When rhombohedral CrNi3Te4 (R3m) (magnetic configuration: parallel) is calculated with AM05, the magnetic moment is 0.15 μB per atom.